First-principles data

wurtzite-stannite Cu2CdSiS4, V(S) (q = 0) defect, 2a position, fractional coordinates 0, 0.71, 0.34, sulfur-rich environment | DFT (r2SCAN) | unrelaxed formation energy 3.79 eV | change of net moment 0.0 μB
K4NdDy3Te8 (space group R-3m, rhombohedral), V(K) (q = 0) defect, 9e site (0.5, 0, 0), under K-rich conditions | r2SCAN+rVV10 | unrelaxed formation energy 3.22 eV
CaFe2O4-type strontium yttrium oxide, V(Sr) (q = 0) defect, at the Sr-rich extreme | DFT (r2SCAN) | unrelaxed formation energy 10.24 eV
Ag2AlBS4 (space group I-4), neutral Ag vacancy, site 2c at 0 0.5 0.25, Ag-rich | DFT (r2SCAN) | unrelaxed formation energy 1.10 eV
Mn2CoGe (space group Imm2), neutral Mn vacancy, site 2b at 0 0.5 0.25, Mn-rich | DFT (r2SCAN) | unrelaxed formation energy 0.95 eV | change of net moment 3.3 μB
iron monoaluminide (space group P4/mmm, tetragonal), V(Fe) (q = 0) defect, at the Fe-rich extreme | DFT (r2SCAN) | unrelaxed formation energy 0.86 eV | change of net moment 1.6 μB
Sc2CrFe3 (space group P63/mmc, hexagonal), V(Sc) (q = 0) defect, at the Sc-rich extreme | DFT (r2SCAN) | unrelaxed formation energy 3.37 eV | change of net moment -1.4 μB
Co3Al3Si4 (space group Im-3m), neutral Si vacancy, Si-rich | DFT (r2SCAN) | unrelaxed formation energy 2.47 eV | change of net moment 0.0 μB
Zr2Cr4Si5 (space group Ibam, orthorhombic), V(Si) (q = 0) defect, Wyckoff position 8j (0.07, 0.56, 0), Si-rich limit | DFT (r2SCAN) | unrelaxed formation energy 2.20 eV | change of net moment 0.5 μB
Sc2Fe3Si (space group P63/mmc, hexagonal), V(Fe) (q = 0) defect, at the Fe-rich extreme | DFT (r2SCAN) | unrelaxed formation energy 2.61 eV | change of net moment 1.5 μB
Ni4B3 (space group C2/c), neutral B vacancy, site 4e at 0 0.92 0.25, B-rich | DFT (r2SCAN) | unrelaxed formation energy 0.85 eV | change of net moment 0.0 μB
δ-Pd2Al3, V(Pd) (q = 0) defect, at the Pd-rich extreme | DFT (r2SCAN) | unrelaxed formation energy 2.94 eV | change of net moment 0.0 μB